Computed values

[r²SCANh] tetragonal SrBi2O4 in #139: total magnetic moment = 0.00 μB per formula unit